DFT results

* TiRuRhAl (F-43m, No. 216), electrons: HSE06+SOC Seebeck coefficient S at T = 600 K and doping concentration 1e+18 cm⁻³ -146 uV/K, Seebeck coefficient S at T = 600 K and doping concentration 1e+19 cm⁻³ -464 uV/K, Seebeck coefficient S at T = 600 K and doping concentration 1e+20 cm⁻³ -297 uV/K, Seebeck coefficient S at T = 600 K and doping concentration 1e+21 cm⁻³ -112 uV/K